Calculated properties

Q: What does hybrid DFT (HSE06) give for a (0 1 0)-oriented triclinic Sn₂CaO₅ surface in P1̄, #2 (O termination above O and Ca, from the bulk band edges)?
A: The surface ionization potential (IP) is 7.5 eV.

Task: estimate the DFT (r2SCAN) result for a (1 1 0)-oriented chalcopyrite BeGeP₂ surface.
Answer: surface ionization potential (IP) 5.6 eV

Task: estimate the hybrid DFT (HSE06) result for a (0 0 1)-oriented orthorhombic ZrY₂S₅ surface in Pnma, #62 (S termination above 3 S, from the bulk band edges).
Answer: surface ionization potential (IP) 6.6 eV

Task: estimate the r²SCAN+rVV10 result for a (101̄4)-oriented hexagonal GeSb₂Te₄ surface (half a plane of Ge termination above Te, from the bulk band edges).
Answer: surface ionization potential (IP) 4.6 eV

Q: What does r²SCAN+rVV10 give for a (0 0 1)-oriented triclinic Al₂Si₄O₁₂ surface in P1̄, #2 (2 O termination above O, from the bulk band edges)?
A: The surface ionization potential (IP) is 7.5 eV.

Task: estimate the hybrid DFT (HSE06) result for a (0001)-oriented rhombohedral As₂Se₂S surface in R3̄m, #166 (Se termination above As, from the bulk band edges).
Answer: surface ionization potential (IP) 5.3 eV

Task: estimate the DFT (LDA) result for a 2D sheet of orthorhombic Sn₂SSe in Pmc2₁, #26 (4 layers) (remark: doubtful).
Answer: surface ionization potential (IP) 4.7 eV

Task: estimate the r²SCAN+rVV10 result for a (1 1 0)-oriented orthorhombic HgMg₃Se₄ surface in Pmn2₁, #31 (MgSe termination above MgSe and MgSe, from the bulk band edges).
Answer: surface ionization potential (IP) 6.2 eV

Task: estimate the hybrid DFT (HSE06) result for the (001) surface of BeSiP2 in I-42d (ending in half a plane of P over BeSi, from the bulk band edges).
Answer: surface ionization potential (IP) 6.3 eV

Task: estimate the DFT (r2SCAN) result for the (001) surface of BaZrN2 in P4/nmm.
Answer: surface ionization potential (IP) 2.2 eV

Task: estimate the r²SCAN+rVV10 result for the (111) surface of Ba3SrS4 in P4/mmm (ending in BaS over SrS, from the bulk band edges).
Answer: surface ionization potential (IP) 4.6 eV

Q: What does hybrid DFT (HSE06) give for a (1 1 0)-oriented K-phase YSiO₂N surface in C2/c, #15 (N termination above Si, from the bulk band edges)?
A: The surface ionization potential (IP) is 6.7 eV.

Task: estimate the HISS result for the (100) surface of Cd5SSe4 in I-4m2 (8.5 Å film).
Answer: surface ionization potential (IP) 6.6 eV

Task: estimate the hybrid DFT (HSE06) result for a (0 0 1)-oriented orthorhombic Mg₂BaSe₃ surface in Immm, #71 (Mg termination above Se, from the bulk band edges).
Answer: surface ionization potential (IP) 5.3 eV

Q: What does hybrid DFT (HSE06) give for the (001) surface of Ca2Al(SO4)2ClF2·4H2O in I4/m (ending in 4 O over Ca, from the bulk band edges)?
A: The surface ionization potential (IP) is 7.8 eV.

Q: What does DFT (r2SCAN) give for a (1 1 2)-oriented monoclinic VTiLa₂O₆ surface in P2₁/c, #14?
A: The surface ionization potential (IP) is 3.2 eV.

Q: What does r²SCAN+rVV10 give for the (010) surface of wolframite-type InVO4 in P2/c?
A: The surface ionization potential (IP) is 7.3 eV.

Q: What does DFT (r2SCAN) give for the (0 0 1) facet of padmaite (BiPdSe) (6.4 Å film)?
A: The surface ionization potential (IP) is 4.7 eV.

Q: What does hybrid DFT (HSE06) give for a (0 0 1)-oriented tetragonal SnZn₂GeP₄ surface in I4̄, #82 (half a plane of P termination above ZnGe, from the bulk band edges)?
A: The surface ionization potential (IP) is 5.8 eV.

Task: estimate the hybrid DFT (HSE06) result for the (100) surface of BaY2NiO5 in Immm (ending in BaY2NiO5 over BaY2NiO5, from the bulk band edges).
Answer: surface ionization potential (IP) 4.6 eV

Q: What does r²SCAN+rVV10 give for the (110) surface of AgInSiSe4 in I-4 (ending in half a plane of Se over In, from the bulk band edges)?
A: The surface ionization potential (IP) is 5.6 eV.

Task: estimate the DFT (r2SCAN) result for a (101̄1)-oriented rhombohedral Nb₃ZrO₆ surface in R3̄, #148 (O termination above O and ZrNb, from the bulk band edges).
Answer: surface ionization potential (IP) 4.3 eV

Q: What does r²SCAN+rVV10 give for a (101̄4)-oriented rhombohedral CdMgSeS surface in R3m, #160 (Mg termination above S, from the bulk band edges)?
A: The surface ionization potential (IP) is 5.5 eV.

Q: What does DFT (r2SCAN) give for a (1 1 0)-oriented tetragonal Ti₄SrBa₃O₁₂ surface in I4mm, #107 (half a plane of O termination above Ba₂Ti₂O₂, from the bulk band edges)?
A: The surface ionization potential (IP) is 6.0 eV.